First-principles data

| formula | space group | system | functional | remark | result |
|---|---|---|---|---|---|
| CrFeMgO4 | P4_122 | - | r2SCAN+U | - | NN Fe–O separation 1.90 Å; NN Cr–O separation 1.97 Å; NN Mg–O separation 2.05 Å |
| C32H28CaO14PbS4 | C2/m | - | r2SCAN+rVV10 shifted to the HSE06 gap | - | long-wavelength refractive index 1.79; electronic contribution to the dielectric constant 3.19; refractive index n (λ = 589 nm) 1.83; Δn(λ → ∞) 0.124; double refraction for 589 nm light 0.130; Abbe value 24 |
| Zn2SnSiAs4 | I-4 | (001) surface, ending in half a plane of ZnSn over 2 As, from the bulk band edges | HSE06 | - | surface ionization potential (IP) 4.66 eV |
| CoMoSi | P2_1/m | - | r2SCAN | - | NN Co–Si separation 2.25 Å; NN Mo–Si separation 2.45 Å |
| HfZrSbP | P-3m1 | - | r2SCAN | - | elastic stiffness constant C11 189 GPa; elastic stiffness constant C12 77.6 GPa; elastic stiffness constant C13 94.9 GPa; elastic stiffness constant C33 213 GPa; elastic stiffness constant C44 116 GPa; elastic stiffness constant C14 -1.0 GPa |
| SnZnRb2Br6 | R-3 | - | r2SCAN+rVV10 shifted to the HSE06 gap | - | refractive index at 589 nm (E ⊥ c) 2.29; n_c(589 nm) 2.24 |
| Ti3ZrSi4 | Cm | +2% uniaxial strain along [100] | vdW-DF-cx | - | density of states within about 0.2 eV of the Fermi energy 0.381 states/eV per atom; E_strain 2.913 meV per atom; uniaxial stress (+ tensile, − compressive) 3.113 GPa |
| MnNaCs2F6 | C2/m | - | r2SCAN+U | - | NN Mn–F separation 1.88 Å; NN Na–F separation 2.23 Å; NN Cs–F separation 3.04 Å |
| WLaBO6 | P2_1 | electron carriers | r2SCAN + spin-orbit coupling | - | absolute Seebeck coefficient S(T = 900 K) at doping level N = 1e+18 cm⁻³ -796 uV/K; absolute Seebeck coefficient S(T = 900 K) at doping level N = 1e+19 cm⁻³ -598 uV/K; absolute Seebeck coefficient S(T = 900 K) at doping level N = 1e+20 cm⁻³ -399 uV/K; absolute Seebeck coefficient S(T = 900 K) at doping level N = 1e+21 cm⁻³ -203 uV/K |
| YCN2F | P2_1/m | - | r2SCAN | without LO-TO splitting | maximum zone-center phonon frequency (no LO-TO splitting) 2098 cm^-1 |
| ZrHfO4 | Pc | La-for-Zr substitution paired with a Mg-for-Hf substitution, an ordered alloy | HSE06 | - | defect magnetic moment μ in the q = -3 state 0 Bohr magnetons |
| NiSO3·6H2O | R3 | - | HSE06 | - | largest unsigned sphere-projected magnetic moment among nickel sites 1.76 Bohr magnetons |
| RuRh2O6 | P4_2/mnm | - | HSE06 | - | largest unsigned sphere-projected magnetic moment among ruthenium sites 0.92 Bohr magnetons; largest unsigned sphere-projected magnetic moment among rhodium sites 0.41 Bohr magnetons |
| In4Co2Mn | P4/mmm | - | r2SCAN | - | ρ 8.24 g/cm3; cohesive energy 3.13 eV/atom; electronic density of states at the Fermi level N(E_F) 0.25 per eV per atom |
| CuFeSrAs2 | P3m1 | - | r2SCAN | - | ρ 5.64 g/cm3; decomposition energy (negative if stable) 77 meV per atom; cohesive energy 3.79 eV/atom; electronic density of states at the Fermi level N(E_F) 0.20 per eV per atom |
| TiHf2N | Immm | - | PET-OMat-S (machine-learned potential) | - | lowest ω_opt(Γ) (< 0 if imaginary) 118.4 cm^-1 |
| L10 PdFe | P4/mmm | - | r2SCAN with spin-orbit coupling in second variation | - | orbital moment m_L of the most magnetic atom calculated with r²SCAN 0.055 Bohr magnetons |
| IrCoTa2Ge2 | Pm | - | r2SCAN shifted to the HSE06 gap | - | calculated absorption edge offset above E_g 0.60 eV; direct optical absorption onset E_onset at 10 μm⁻¹ 2.54 eV; optical absorption coefficient for vertical transitions at a wavelength of 589 nm 0.64 per μm; photovoltaic efficiency limit of a 0.5 μm film from direct optical transitions 14.9 % |
| amorphous ZnAlGaMgOx (Zn:Al:Ga:Mg = 51:35:7:7) | - | - | r2SCAN | a learned potential made the glass | static k value 10.4 |
| Fe(110) on top of LaGaO3(100) (orthorhombic perovskite type) | - | - | r2SCAN+rVV10 with HSE06 band edges | - | electron Schottky barrier 1.83 eV |
| L11 PdPt | - | - | BLYP | - | density of states within about 0.2 eV of the Fermi energy 2.176 states/eV per atom; average band velocity magnitude at E_F 3.003 10⁵ m/s |
| BiInSe2 | R3m | - | DSH | doubtful: the k-points may have missed a band edge, or a crossing of bands | calculated E_g^dir 0.597 eV |
| Ba2CoSi2O7 | C2/c | - | r2SCAN+U | - | phonon cut-off frequency ν_max 1043 cm^-1; highest LO phonon frequency at Γ 1039 cm^-1; average phonon frequency ⟨ω⟩ 402 cm^-1; equivalent Debye temperature for the first phonon frequency moment 771 K; widest gap in the phonon density of states 168 cm^-1; ZPE 74.7 meV per atom |
| VRb2TeSe2 | C2/m | - | HSE06 | - | largest unsigned sphere-projected magnetic moment among vanadium sites 0.81 Bohr magnetons |